First-principles data

Within rVV10, Heusler SnTiNi₂ is found to have a unit cell volume (Z = 4) of 232.8 Å³ and a volume per atom of 14.55 Å³.
Within PBEsol, Sc₂GeSe [#12] is found to have a unit-cell volume of 160.4 Å³ and a number of formula units Z of 2.